Simulation summary

Formula, Case, Method, Remark, Activation energy for 3D migration [eV]
Ge, "F migration by the interstitial mechanism, diamond-cubic, charge -1", DFT-HSE06, not checked against measurements, 0.66
diindium trioxide, "interstitial copper diffusion, bixbyite, q = +1", RPA+ on r2SCAN's orbitals, this method missed its lab check, 0.34